Calculated properties

1. Bi2SeTe2 (space group R3m): r2SCAN+D3(BJ) unit cell volume (hexagonal axes, Z = 3) 491.2 Å³
2. Sr2AlNbO6 (space group P4/mmm): GGA-PBE unit cell volume (Z = 1) 123.3 Å³
3. Ba₄CCaCu₂O₉ (space group Cmm2): r2SCAN+U+rVV10 unit cell volume 538.6 Å³, number of atoms in the cell 34
4. NiGaCrO4 (space group P4122): r2SCAN+U unit cell volume 283.1 Å³, number of atoms in the cell 28
5. Ge₄Mn₇Ti (space group C2/m): PET-OMat-S (machine-learned potential) unit cell volume 328.4 Å³, number of formula units Z 2
6. AlBa₂O₆Ta (space group R-3m): r2SCAN meta-GGA unit cell volume (hexagonal axes, 60 atoms) 804.6 Å³, volume per atom 13.41 Å³
7. CdCu₄S₄Se₄Si₂Zn (space group P1): PET-MAD-S 1.6+D3(BJ) (machine-learned potential) unit cell volume 315.2 Å³, number of formula units Z 1
8. Magnéli phase O₁₁Ti₆ (space group P-1): r2SCAN+U unit cell volume (34 atoms) 361.8 Å³, volume per atom 10.64 Å³
9. Br₆Cl₂Li₆Pd (space group I4/mmm): r2SCAN meta-GGA unit cell volume (30 atoms) 638.7 Å³
10. AlBN₂ (space group P3m1): r2SCAN meta-GGA unit cell volume 32.87 Å³, number of atoms in the cell 4
11. Be₂Hf (space group P6/mmm): TM unit cell volume (Z = 1) 38.43 Å³, volume per atom 12.81 Å³
12. Ta2TiNb3Mo10 (space group Amm2): MACE-MPA-0 (machine-learned potential) unit cell volume 526.9 Å³, number of formula units Z 2
13. Mo₃V (space group Immm): GGA-PBEsol unit cell volume 117.6 Å³, number of formula units Z 2
14. BPd (space group I4₁/amd): r2SCAN+SOC unit cell volume 168.9 Å³, number of formula units Z 8, volume per atom 10.56 Å³
15. Y2CuSi (space group P21/m): r2SCAN meta-GGA unit cell volume 176.2 Å³, number of formula units Z 2, volume per atom 22.03 Å³
16. Mn7Sb10O18I8 (space group P-1): r2SCAN+U+rVV10 unit cell volume (43 atoms) 920.6 Å³